DFT results

1. Ga2FeZr6 (P-62m): r2SCAN area of the smallest commensurate cell on diamond(001) with at most 2% strain 133 Å², epitaxial strain on diamond(001) (best simple lattice match) 9.2 %